Calculations on tetragonal NbAu intermetallic in P4/mmm with r2SCAN yield an energy above hull of 50 meV/atom, a cohesive energy of 5.06 eV/atom, a states at Fermi level of 0.75 per eV per atom, an unenhanced Sommerfeld coefficient of 3.52 mJ/(mol K²), a density of 13.84 g/cm³ and a formation energy with spin-orbit coupling of -0.174 eV/atom.